| Compound | Symmetry | Case | Theory | Result |
|---|---|---|---|---|
| ZrGe2 | Cmcm | Ge 3d core level, reference: germanium, in space group 227 | r2SCAN | BE relative to EF 29.08 eV; core-level shift -0.28 eV; ΔBE (initial-state contribution) 0.03 eV; core-hole screening contribution to the binding energy shift -0.31 eV |
| Ta5As4 | I4/m | As 3d5/2 core level | HSE06 | BE relative to EF 40.46 eV |
| pyrochlore iridate Y2Ir2O7 | - | Y 3d core-level photoemission, reference: yttrium, in space group 194 | r2SCAN | BE relative to EF 156.40 eV; core-level shift 0.60 eV; ΔBE (initial-state contribution) -1.14 eV; core-hole screening contribution to the binding energy shift 1.74 eV |
| Al3TiN4 | Pm-3m | Al 2p core-level photoemission, reference: aluminium, in space group 225 | r2SCAN | BE relative to EF 75.62 eV; core-level shift 2.92 eV; ΔBE (initial-state contribution) 1.77 eV; core-hole screening contribution to the binding energy shift 1.15 eV |